Calculated properties

- C11H9CuIN3O (space group P-1), holes: HSE06 + SOC (remark: The holes are so heavy that they may hop rather than move in bands, which the calculation assumes) thermoelectric power (TEP) at 300 K with doping of 1e+18 per cubic centimetre 722 μV/K, thermoelectric power (TEP) at 300 K with doping of 1e+19 per cubic centimetre 524 μV/K, thermoelectric power (TEP) at 300 K with doping of 1e+20 per cubic centimetre 324 μV/K, thermoelectric power (TEP) at 300 K with doping of 1e+21 per cubic centimetre 112 μV/K